{"formula": "TmAu4", "sg": "I4/m", "xc": "r2SCAN", "interband part of Im ε(ω) at a photon energy of 0.5 eV": 12, "interband part of Im ε(ω) at a photon energy of 0.75 eV": 12, "interband part of Im ε(ω) at a photon energy of 1 eV": 19, "interband part of Im ε(ω) at a photon energy of 1.25 eV": 35, "interband part of Im ε(ω) at a photon energy of 1.5 eV": 34, "interband part of Im ε(ω) at a photon energy of 2 eV": 23}